At the r2SCAN+rVV10 level, C18H28CoF6O6 (P-1) shows an average spin moment ms per Co site including the moments it induces of 3 μ_B. According to r2SCAN+U, monoclinic Ca₂CoTeO₆ (P2₁/c, monoclinic) has an average spin moment ms per Co site including the moments it induces of 3 μ_B.